Calculated properties

We ran r2SCAN, averaged at 300 K, over all directions on B5Lu3O12 (Pmna) and found that its avg. mh* is 7.41 m_0.